Task: estimate the DFT (r2SCAN) result for B3GeO7Rb (No. 33).
Answer: average Bader charge of Rb 0.91 e, average Bader charge of Ge 2.52 e, average Bader charge of B 2.43 e and average Bader charge of O -1.53 e

Task: estimate the r2SCAN+rVV10 result for Zr3Te4 (zirconium telluride) (No. 176).
Answer: average atomic basin volume of zirconium from Bader analysis 15.9 Å^3 and average atomic basin volume of tellurium from Bader analysis 37.6 Å^3

Task: estimate the r2SCAN+rVV10 shifted to the HSE06 gap result for YBi3Te6 (P21/m).
Answer: n_∞ 4.09, ε_∞ 16.7, real refractive index (589 nm) 5.56, optical anisotropy Δn in the long-wavelength limit 0.326, birefringence at 589 nm 1.175 and energy at which direct absorption first reaches 1 per micrometre 1.18 eV

Q: What does DFT (r2SCAN) give for Hg4OF6 (P63mc)?
A: The Pugh's ductility index (B/G) is 5.30, the speed of sound (longitudinal) is 3.53 km s⁻¹, the transverse sound velocity is 1.37 km s⁻¹, the average sound velocity is 1.55 km s⁻¹, the Debye temperature (Θ_D) is 190 K and the minimum phonon thermal conductivity is 0.59 W/m·K.

Q: What does HSE06+SOC give for mobile electrons in TlF3 (thallium fluoride) (No. 62)?
A: The S (300 K, doping 1e+18 cm⁻³) is -352 uV/K, the S (300 K, doping 1e+19 cm⁻³) is -167 uV/K and the S (300 K, doping 1e+20 cm⁻³) is -47 uV/K.

Q: What does DFT (r2SCAN) give for Ru2GaGe (P4/mmm)?
A: The average atomic basin volume of ruthenium from Bader analysis is 15.6 Å^3, the average atomic basin volume of gallium from Bader analysis is 10.5 Å^3 and the average atomic basin volume of germanium from Bader analysis is 12.2 Å^3.

Q: What does DFT (r2SCAN) give for V4MoSb4 (vanadium molybdenum antimonide) (No. 87)?
A: The V 3d projected DOS at the Fermi level (states/eV per V atom) is 1.57, the Mo 4d projected DOS at the Fermi level (states/eV per Mo atom) is 0.42, the Sb 5s projected DOS at the Fermi level (states/eV per Sb atom) is 0.023 and the Sb 5p projected DOS at the Fermi level (states/eV per Sb atom) is 0.19.

Task: estimate the DFT-PBEsol result for RbInO2 (rubidium indium oxide) (No. 166) (at the lattice parameters of KInO2).
Answer: low-frequency dielectric constant 10.0

Q: What does r2SCAN+rVV10 give for the LuIr2(100)/Zr3GeO8(001) interface?
A: The shortest film–substrate distance is 2.06 Å and the interfacial dipole shift is -0.86 eV.

Q: What does DFT (r2SCAN) give for BaMg3Ge2 (barium magnesium germanide) (No. 12) (remark: metallic, and in good metals electrons carry most of the heat)?
A: The Pugh's ductility index (B/G) is 1.38, the speed of sound (longitudinal) is 4.70 km s⁻¹, the transverse sound velocity is 2.85 km s⁻¹, the average sound velocity is 3.15 km s⁻¹, the Debye temperature (Θ_D) is 323 K and the minimum phonon thermal conductivity is 0.69 W/m·K.

Q: What does DFT (r2SCAN) give for a neutral O vacancy in Lu3Al5O12 (Ia-3d) (O-rich)?
A: The energy of formation with atoms fixed at their unrelaxed positions is 7.11 eV and the change in total magnetic moment is 0.0 μB.

Q: What does DFT (r2SCAN) give for Be2Mg2Se3Te (No. 160) (uniaxial [1-100] strain of +2%, laterally clamped)?
A: The mean nearest-neighbour (NN) spacing is 2.381 Å, the shortest Te–neighbor distance in the first coordination shell is 2.683 Å and the distance from Te to its farthest first-shell neighbor is 2.757 Å.

Task: estimate the r2SCAN+rVV10 result for C2H5KN3O3PS2(010) surface (No. 2) (H-terminated, with HO beneath).
Answer: γ_surf 0.26 J/m^2

Q: What does hybrid DFT (HSE06) give for Al on La's site in amorphous La2Si2O7 (mean over sites) (remark: this method missed its lab check; a learned potential made the glass; only 3 of 6 sites gave a value)?
A: The vertical transition level (-1 → 0) relative to the valence band maximum is 2.60 eV and the vertical charge transition level below the CBM, charge -1 to 0 is 3.32 eV.

Task: estimate the DFT-PBEsol result for RbLiCdF6 (P312) (remark: doubtful: a missing or small moment may come from starting with too little spin, or none).
Answer: calculated bandgap 0.00 eV

Q: What does DFT-PBEsol give for SrCaTeO5 (Cm) (remark: doubtful)?
A: The directional harmonic mean hole mass ⟨1/m_h*⟩⁻¹ is 3.249 m₀.

Task: estimate the DFT (r2SCAN) result for CoNiPt2 (P4/mmm).
Answer: volume per atom 13.2 Å^3/atom

Q: What does hybrid DFT (HSE06) give for Ca2NbWN5 (calcium niobium tungsten nitride) (No. 36)?
A: The calculated bandgap is 2.76 eV.

Task: estimate the DFT (r2SCAN) result for FeAl3 intermetallic (No. 136).
Answer: average high-frequency dielectric constant ε_∞ 21.18

Q: What does DFT (r2SCAN) give for Cs3NbH8 (cesium niobium hydride) (No. 8)?
A: The calculated bandgap is 2.80 eV.

Q: What does r2SCAN+rVV10 give for the Ta2N(10-10)/AgYTe2(001) interface?
A: The shortest film–substrate distance is 2.38 Å and the interfacial dipole shift is 0.29 eV.

Q: What does DFT (r2SCAN) give for Ca3Pt7Zn2 (R-3m)?
A: The average Bader charge of Ca is 1.45 e, the average Bader charge of Pt is -0.75 e and the average Bader charge of Zn is 0.45 e.

Q: What does DFT (r2SCAN) give for CuHg2InTe4 (copper mercury indium telluride) (No. 8) (+3.6% biaxial strain in (010), no Poisson relaxation)?
A: The lowest ω_opt(Γ) (< 0 if imaginary) is 22.44 cm⁻¹.

Task: estimate the DFT (r2SCAN) result for Au2Zn4Sn intermetallic (No. 136).
Answer: volume per atom 17.9 Å^3/atom

Q: What does r2SCAN+U give for Mn4O12P3Rb (No. 58)?
A: The calculated bandgap is 3.68 eV.

Task: estimate the DFT (r2SCAN) result for CaCrNiP2 (calcium chromium nickel phosphide) (No. 22).
Answer: volume per atom 15.7 Å^3/atom

Task: estimate the DFT (r2SCAN) result for Sr3Ag8Zn3 intermetallic (No. 12).
Answer: Ag–Zn nearest-neighbor distance 2.64 Å and Sr–Ag nearest-neighbor distance 3.21 Å

Q: What does DFT (r2SCAN) give for La2IrPt3Sn4 intermetallic (No. 115)?
A: The calculated bandgap is 0.00 eV.

Q: What does DFT (r2SCAN) give for ordered Mg0.75Hg0.25S (No. 215)?
A: The Pugh's ductility index (B/G) is 3.07, the speed of sound (longitudinal) is 4.89 km s⁻¹, the transverse sound velocity is 2.33 km s⁻¹, the average sound velocity is 2.62 km s⁻¹, the Debye temperature (Θ_D) is 273 K and the minimum phonon thermal conductivity is 0.65 W/m·K.

Q: What does DFT (r2SCAN) give for ordered Hg0.5Zn0.5S (No. 115)?
A: The modulus of rigidity is 22.4 GPa, the modulus of elasticity in tension is 60.5 GPa, the Poisson's ratio is 0.35, the ρ is 6.07 g/cm^3, the inverse volume compressibility is 67.8 GPa and the universal anisotropy index A^U is 0.90.

Q: What does r2SCAN shifted to the HSE06 gap give for Na2CuPS4 (I-4)?
A: The n_∞ is 2.21, the ε_∞ is 4.88, the real refractive index (589 nm) is 2.32, the optical anisotropy Δn in the long-wavelength limit is 0.088, the birefringence at 589 nm is 0.099 and the Abbe number is 15.

Task: estimate the DFT (r2SCAN) result for Ag-site Au in Y2PdAg intermetallic (No. 225) (substitution level 1/8).
Answer: DOS near E_F (about ±0.4 eV) 0.642 states/eV per atom